First-principles data

formula, system, functional, remark, result
a-O₀.₄₅₄₅Si₀.₃₆₃₆N₀.₁₈₁₈, "substitutional Ta impurity at the Si site (Ta(Si)), site-averaged", DFT-HSE06, this method failed its lab check in oxides; a learned potential made the glass; HSE06 spreads holes too much in silica, U_eff (q = 0) 0.86 eV
"a-N-Si (42.9 at.% Si, balance N)", "Pt in an interstitial position (Ptᵢ), site-averaged", DFT-HSE06, this method failed its lab check in oxides; a learned potential made the glass, U_eff (q = +1) -0.01 eV; U_eff (q = 0) 2.72 eV
amorphous AlN, "interstitial Cu, mean over sites", DFT-HSE06, this method failed its lab check in oxides; a learned potential made the glass; only 3 of 6 sites gave a value, U_eff (q = +1) 2.30 eV; U_eff (q = 0) -0.23 eV